Computed values

crystal; symmetry; theory; computed VBM–CBM gap [eV]
Sr2VF6; P21/c; DFT-HSE06; 3.8